compound	symmetry	functional	result
PbHfSi₂N₄O₂	P1	GGA-PBE	cell volume 148.3 Å³; number of formula units Z 1
Ni₄N	P4̄3m	SevenNet-0 (machine-learned potential)	unit cell volume 53.98 Å³; number of formula units Z 1; volume per atom 10.80 Å³
IrZrHf	Pnma	r²SCAN	conventional cell volume 242.4 Å³; number of formula units Z 4
pyrite-type SiAs2	Pa-3	r2SCAN+rVV10	volume of the unit cell (Z = 4) 220.0 Å³